{"formula": "CuAuF6", "sg": "P21/c", "case": "at 300 K", "xc": "r²SCAN", "median free path of the heat carriers [nm]": 16, "thermal-conductivity-weighted median phonon group velocity [km/s]": 2.4, "median lifetime of heat-carrying phonons [ps]": 6.4}
{"formula": "SnVO(PO4)", "sg": "P-1", "case": "at a temperature of 600 K", "xc": "r2SCAN+U", "median free path of the heat carriers [nm]": 2.4, "thermal-conductivity-weighted median phonon group velocity [km/s]": 2.4, "median lifetime of heat-carrying phonons [ps]": 1.1}